Simulation summary

At the r²SCAN+rVV10 with HSE06 band edges level, a N-for-Se substitution (N_Se) in calcium bismuth selenide Ca₂Bi₂Se₅ (P3̄m1, No. 164) (2d position, fractional coordinates 1/3, 2/3, 0.41, growth conditions that best promote this defect) (remark: further charges may be stable) shows a defect formation energy ΔHD,q (q = 0, EF = EV) of 3.60 eV and a defect formation energy ΔHD,q (q = -1, EF = EV) of 3.66 eV.
According to r2SCAN, YZn2MoO6 (P1) has a net magnetic moment μ of 0.02 μB/atom.
According to r²SCAN+rVV10, the rubidium silver thorium selenide RbAgThSe₃ (Cmcm, No. 63) has a Vzz at the Rb nucleus of 1.01 ×10²¹ V/m², a η of the EFG at Rb of 0.15, a size of the Rb NMR quadrupolar coupling CQ of 3.24 MHz, a max. NQR freq. (Rb) of 1.63 MHz, a Vzz at the Ag nucleus of -2.69 ×10²¹ V/m² and a η of the EFG at Ag of 0.11.
At the r²SCAN+rVV10 level, RbKEu2Bi2 (P4mm) shows a Eu–Bi nearest-neighbor distance of 3.31 Å, a K–Bi nearest-neighbor distance of 3.60 Å and a Rb–Bi nearest-neighbor distance of 3.64 Å.
According to r²SCAN+rVV10, AuBa₂TeSe₅ (Cmc2₁, No. 36) has a formation energy from the elements of -1.06 eV per atom.
According to PBEsol, the Mo-Pt-Ni compound Mo₂PtNi (Pmm2, No. 25) (at the lattice parameters of Mo₂PtAg) has a bulk resistivity at room temperature of 29.2 micro-ohm cm.
At the r²SCAN with HSE06 band edges level, a Cr-for-Ga substitution (Cr_Ga) in yttrium gallium oxide Y₄Ga₂O₉ (P2₁/c, No. 14) (site 4e, (x, y, z) = (0.45, 0.17, 0.12), μ limit with the lowest defect E_form) shows a defect formation energy ΔHD,q (q = -3, EF = EV) of 14.96 eV.
According to HSE06, the indium tin fluoride In₂Sn₃F₈ (C2/c, No. 15) has a calculated E_gap of 3.43 eV.
At the r²SCAN+rVV10 level, BiSb3Te6 (Cm) shows a hole DOS mass mdh of 0.14 m₀, an effective density of states in the valence band at 300 K of 1.3e+18 per cm³ and an energy separation between the two highest valence bands of 0.62 eV.
According to PBEsol, AgInSe2 (R-3m) has a mean density of states in a window of roughly ±0.4 eV centred on EF of 0.365 states/eV per atom.
According to r2SCAN, the cobalt gallium germanide CoGaGe (Pnma, No. 62) has a bulk modulus K of 126 GPa.
According to r²SCAN+U, the rubidium nickel protactinium oxide Rb₃Ni₂PaO₆ (C2/m, No. 12) has a C44 of 38.0 GPa, a C55 of 40.1 GPa, a C66 of 39.0 GPa, a C15 of -5.9 GPa, a C25 of 2.9 GPa and a C35 of 0.3 GPa.
According to r2SCAN, the magnesium zinc oxide MgZn₂O₃ (Cmc2₁, No. 36) has a high-frequency dielectric constant ε∞ (r2SCAN) of 3.63.
At the r²SCAN+U level, the cesium barium plutonium oxide Cs₂BaPu₃O₁₂ (P1̄, No. 2) shows a magnetization of 0.071 T.
According to r²SCAN+rVV10, a (001) slab of barium vanadium fluoride BaV₂F₁₂ (C2, No. 5) (terminated by F over F and F) has an outward relaxation of surface F atoms relative to the slab center of 0.00 Å.
According to r²SCAN and r²SCAN+rVV10, the mercury zinc selenide HgZnSe₂ (Cm, No. 8) has a static relative permittivity of 15.9.
At the r²SCAN+rVV10 level, SnGeOF2 (C2/m) shows a Sn 5s PDOS per atom integrated over occupied states of 1.6, a mean energy of the filled tin 5s states measured from the valence band edge of -3.96 eV, a Sn 5p PDOS per atom integrated over occupied states of 1.1, a mean energy of the filled tin 5p states measured from the valence band edge of -3.18 eV, a Ge 4s PDOS per atom integrated over occupied states of 1.5 and a mean energy of the filled germanium 4s states measured from the valence band edge of -4.63 eV.
At the r2SCAN level, the Gd-Pt-Sn compound GdPt₂Sn (P6₃/mmc, No. 194) shows a N(EF) of 0.45 per eV per atom.
According to r2SCAN, the indium boride In₂B₃ (Immm, No. 71) has a mean atomic volume of 15.3 Å^3/atom.
At the r2SCAN level, LaVN3 (C2/m) shows a rigidity modulus of 58 GPa and a modulus of elasticity in tension of 151 GPa.
At the r2SCAN level, LiCmW₂O₈ (P1̄, No. 2) shows a me* at 24° from [11̄0] of 6.6 m₀, an electron effective mass along a direction 15° from the reciprocal axis c* of 9.0 m₀ and a me* at 17° from [110] of 14 m₀.
According to MACE-MPA-0+D3(BJ) (machine-learned potential), Ag3NbSeTe3 (R3m) has a Voigt–Reuss–Hill shear modulus of 12.07 GPa, a Hill-averaged Young's modulus of 31.40 GPa, an elastic stiffness c11 of 43.49 GPa, an elastic stiffness c12 of 18.85 GPa, an elastic stiffness c13 of 18.76 GPa and an elastic stiffness c33 of 37.18 GPa.
According to r²SCAN+rVV10, Sr4GaAs4 (P42/nmc) has a C11 of 75.3 GPa, a C12 of 42.6 GPa, a C13 of 25.4 GPa, a C33 of 83.7 GPa, a C44 of 20.4 GPa and a C66 of 36.9 GPa.
At the r2SCAN level, PtZnSbO₆ (P3̄1c, No. 163) shows a ħω_p of 1.47 eV, a √⟨v_F²⟩ of 1.70 ×10⁵ m/s, an interconnect figure of merit ρλ of 41.0 ×10⁻¹⁶ Ω m², a lowest plasma frequency ωp of 1.35 eV, a max. plasma freq. of 1.69 eV and a resistivity–mean free path product along the best axis of 32.2 ×10⁻¹⁶ Ω m².